DFT results

We ran DFT-r2SCAN on orthorhombic RbSr<sub>2</sub>CdF<sub>8</sub> in Pmmm, #47 and found that its ΔH<sub>f</sub> is -3.19 eV per atom.

We ran DFT (LDA) on hexagonal CrPt<sub>3</sub> in P6<sub>3</sub>/mmc, #194 (↑↑↓↓ spin order) and found that its maximum site-projected spin moment is 2.190 μ_B and its total energy with respect to the solution started from parallel spins is 23.78 meV per Cr atom. In experiments on CrPt3 (Pm-3m), the ordered moment is 2.22 μB (for Cr, 300 K, ordered alloy).

We ran r2SCAN+rVV10 on La8As3TeSe4 in R-3m and found that its Fermi-level density of states g(E<sub>F</sub>) in the presence of SOC is 0.37 per eV per atom.

We ran rMGGAC on SrPbPBr in Pmm2 and found that its median optical transition energy E<sub>med</sub> is 4.800 eV.

When TiSb(PO4)3 in R3c is calculated with DFT-r2SCAN, the volume is 13.6 Å³ per atom.

We ran DFT-r2SCAN on cubic Zr<sub>6</sub>AgIn in Pm-3, #200 (remark: metallic, and in good metals electrons carry most of the heat) and found that its electronic thermal conductivity from the Wiedemann–Franz law at 300 K is 14 W/(m K), its K/μ is 1.93, its longitudinal sound velocity v<sub>L</sub> is 4.89 km s⁻¹, its transverse wave speed c<sub>T</sub> is 2.71 km s⁻¹, its mean acoustic wave velocity is 3.01 km s⁻¹, its T<sub>Debye</sub> is 321 K and its κ<sub>ph</sub>,min is 0.73 W/(m K).

We ran r2SCAN+U on monoclinic La<sub>2</sub>BiNiO<sub>6</sub> in P2<sub>1</sub>/c, #14 and found that its K/μ is 2.76, its longitudinal sound velocity v<sub>L</sub> is 5.25 km s⁻¹, its transverse wave speed c<sub>T</sub> is 2.59 km s⁻¹, its mean acoustic wave velocity is 2.91 km s⁻¹, its T<sub>Debye</sub> is 360 K and its κ<sub>ph</sub>,min is 1.0 W/(m K).

When tetragonal Ca<sub>2</sub>Pd<sub>3</sub>CuSb<sub>4</sub> in P-4m2, #115 is calculated with DFT-r2SCAN, the VLT (10 nm film) is 56 %, the width of the hyperbolic frequency range is 0.00 eV and the average interband ε₂ between 800 and 2500 nm is 32.